DFT results

N5 O2 Zr5 (C2/m, No. 12); hybrid DFT (HSE06); B (HSE06): 246 GPa; elastic shear modulus μ at the HSE06 level: 133 GPa; HSE06 Young's modulus: 339 GPa
Tm/AlGaSb₂(001) interface; DFT (r2SCAN); energy per unit interface area: -2.00 J/m²
Ca1 Ge1 O5 Zr1 (C2/c, No. 15), +0.8% (001) biaxial strain; MS-B86bl; calculated band gap: 4.2 eV
Cr8 V1 (I4/mmm, No. 139); DFT (r2SCAN); maximum local moment m_max: 2.47 μB; magnetic polarization J: 0.00 T; magnitude of the spin polarization at the Fermi level: 0.00 %; FM stabilisation energy against the most favourable competing order: -191 meV per magnetic atom
SrBi2Se4 (R-3m); hybrid DFT (HSE06); calculated band gap: 1.2 eV
PbVO3Cl (Pnma), electrons; HSE06 + SOC; maximum PF/τ at room temperature: 9.7 ×10¹⁰ W/(m K² s); maximum PF/τ at 600 K: 13 ×10¹⁰ W/(m K² s); maximum PF/τ at 900 K: 12 ×10¹⁰ W/(m K² s)
Ba3 Ca1 Sr2 Te6 (C2/m, No. 12); hybrid DFT (HSE06); calculated min. direct gap: 2.43 eV; calculated electronic band gap Eg with SOC included: 1.98 eV; calculated minimum direct band gap with spin-orbit coupling: 2.16 eV
YBi3S6 (P21/m), neutral Bi vacancy; r2SCAN+rVV10; vacancy-induced change in total magnetic moment: 1 μB
SnO₂(100) with a SiO₂(001) [I4̄2d] overlayer; r2SCAN+rVV10 with HSE06 band edges; valence band offset Ev(film) − Ev(substrate): -0.475 eV; conduction band offset Ec(film) − Ec(substrate): 4.50 eV
Ag1 Br2 Li3 (I4/mmm, No. 139); DFT-PBEsol; Debye temperature ΘD from the average sound velocity: 233.6 K
Ba1 Cd1 Po2 (Pnma, No. 62), (112)-oriented surface; r2SCAN+rVV10; γ_surf: 0.5 J/m²
Mo2 O8 Pu1 Rb1 (P3̄m1, No. 164); DFT (r2SCAN); magnetic polarization J: 0.24 T
Ge2 La1 Rh2 (I4/mmm, No. 139); DFT (r2SCAN); room-temperature resistivity: 22 micro-ohm cm
C₂H₂AgClN₂S₂ (P2₁2₁2₁, No. 19); r2SCAN+rVV10; ΔEf: -0.1 eV atom⁻¹
Cu1 Dy1 O8 W2 (P1̄, No. 2); r2SCAN + SOC (remark: The undoped crystal's own electrons and holes change the coefficient by 10 μV/K or more up to 10¹⁸ per cm³ at 900 K, and the second set's often at heavier doping and lower temperature too. Those values hang on the gap, and on giving electrons and holes the same relaxation time. r2SCAN usually makes a gap too narrow. In the DFT code and without spin-orbit coupling, HSE06 gives these bands a gap of 2.37 eV); thermoelectric power of the undoped crystal at 600 K with density-of-states scattering: -776 μV/K; thermoelectric power of the undoped crystal at 900 K with density-of-states scattering: -565 μV/K
Cu1 N3 Ti4 (P6₃/mmc, No. 194); DFT (r2SCAN); Cu 3d PDOS at EF (states/eV/Cu atom): 0.18; Ti 3d PDOS at EF (states/eV/Ti atom): 0.60; N 2p PDOS at EF (states/eV/N atom): 0.067